CaPdF6 (calcium palladium fluoride) (P-31c)
functional: r²SCAN
electron Frohlich coupling: 8.42
hole Frohlich coupling: 8.58
mean longitudinal polar phonon: 50 meV

ZnPdPt2O6 (zinc palladium platinum oxide) (Cmmm)
functional: r²SCAN
electron Frohlich coupling: 1.09
electron polaron binding: 36 meV
electron polaron mass: 2.1 m_e
hole Frohlich coupling: 1.22
hole polaron binding: 39 meV
hole polaron mass: 1.7 m_e